First-principles data

formula; symmetry; case; functional; remark; result
Cs3RbCu2F9; P-3m1; -; DFT-r2SCAN; -; volume 17.3 Å³ per atom
ordered GeTe₀.₅Se₀.₅; R3̄m, no. 166; Te 3d5/2 core electrons; DFT-HSE06; -; binding energy from the valence band top 569.67 eV
NiRhAu₂; P4mm, no. 99; -; DFT-r2SCAN; -; states at Fermi level with spin-orbit coupling 0.61 per eV per atom
Sc6FeTe2; P-62m; -; DFT-r2SCAN; -; "largest atomic moment 2.39 μB; magnetisation 0.13 T; size of the spin polarisation at Fermi level 3 %; lead of parallel spins over the best other order 15 meV per magnetic atom"
VCrIrAl; F4̄3m, no. 216; -; DFT-r2SCAN; -; "colour CIELAB (L*) 79; colour CIELAB (a*) -4; colour CIELAB (b*) 2; colour CIELAB (C*) 5"
CaPt₃O₆; Cmmm, no. 65; -; DFT-r2SCAN; -; "mean linear thermal expansion at 300 K in the full quasi-harmonic approximation by r2SCAN 5.3 10⁻⁶/K; share of the positive part of the expansion at 300 K that modes with a negative Grüneisen parameter cancel, by r2SCAN 2 %; ratio of the lattice thermal conductivity to the linear expansion at 300 K in r2SCAN 8.22 MW/m"
Sr₃GeN₃; R3̄, no. 148; tin incorporated on the germanium sublattice (SnGe), substitution level 1/6; DFT-HSE06; -; substitution energy 0.90 eV
Li₅NiCl₈; Cmmm, no. 65; -; r2SCAN+U; -; magnetisation 0.044 T
NiRh₉Ir₂; P4/mmm, no. 123; -; r2SCAN + SOC; -; "magnetic anisotropy constant -0.22 MJ/m³; magnetic anisotropy energy -0.23 meV per magnetic atom"
CuCr₂O₆; P1̄, no. 2; -; r2SCAN+U; without LO-TO splitting; top optical phonon 928 cm⁻¹
Hf6PtBi2; P-62m; -; DFT-r2SCAN; -; states at Fermi level with spin-orbit coupling 0.51 per eV per atom
CoNi₃Cu₂Al₆; Amm2, no. 38; neutral nickel vacancy (VNi) (site 3 of 3), 24-atom cell, μi = μi(pure element); DFT-r2SCAN; -; defect formation energy 1.22 eV